HfNI on HfNCl | r2SCAN+rVV10 | binding energy: 14.2 meV/Å² | spacing: 3.59 Å | interface dipole: 0.0385 eV
Mo₀.₂₅W₀.₇₅Te₂/ZrS₂ van der Waals heterostructure | r2SCAN+rVV10 (remark: unreliable, as it has next to no gap) | binding energy: 15.9 meV/Å² | spacing: 3.59 Å | interface dipole: -0.298 eV
PbFI on GeH | r2SCAN+rVV10 | binding energy: 7.20 meV/Å² | spacing: 2.884 Å | interface dipole: -0.087 eV
MoTe₂/PtSeS van der Waals heterostructure | r2SCAN+rVV10 | binding energy: 16.32 meV/Å² | spacing: 3.568 Å | interface dipole: -0.261 eV
GaS/Bi₂Te₂S van der Waals heterostructure | r2SCAN+rVV10 | binding energy: 13.0 meV/Å² | spacing: 3.51 Å | interface dipole: -0.0378 eV
PbBi₂Te₄/In2Se3-oct van der Waals heterostructure | r2SCAN+rVV10 | binding energy: 13.48 meV/Å² | spacing: 3.534 Å | interface dipole: -0.164 eV
MoTeSe on PbI2 | r2SCAN+rVV10 | binding energy: 11.79 meV/Å² | spacing: 3.631 Å | interface dipole: 0.081 eV
GaSe/Bi₂Te₃ van der Waals heterostructure | r2SCAN+rVV10 | binding energy: 12.68 meV/Å² | spacing: 3.602 Å
SnSe/PbI₂ van der Waals heterostructure | r2SCAN+rVV10 | binding energy: 13.1 meV/Å² | spacing: 3.56 Å | interface dipole: 0.0768 eV
WSi₂N₄/SnSe₂ van der Waals heterostructure | r2SCAN+rVV10 (remark: unreliable, as it has next to no gap) | binding energy: 16.06 meV/Å² | spacing: 3.421 Å | interface dipole: -0.133 eV
SnS/GaSe van der Waals heterostructure | r2SCAN+rVV10 | binding energy: 15.04 meV/Å² | spacing: 3.509 Å | interface dipole: 0.062 eV